formula	space group	method	small-sphere absorption in water over the 400–700 nm range [μm²/μm³]	small-sphere absorption in water over the 700–1350 nm range [μm²/μm³]
Bi8Se3	R-3m	r2SCAN+rVV10	7.6	3.2